* PtY3Zn2 in No. 123: BLYP conventional cell volume 137.5 Å³, number of atoms in the cell 6
* Mo5Nb3 in No. 229: r2SCAN meta-GGA conventional cell volume 262.4 Å³, number of atoms in the cell 16
* FNdO6Ta2 in No. 74: r2SCAN meta-GGA conventional cell volume (Z = 4) 572.0 Å³
* BiIn2PdSn in No. 156: SG4 conventional cell volume 126.6 Å³, number of atoms in the cell 5, volume per atom 25.32 Å³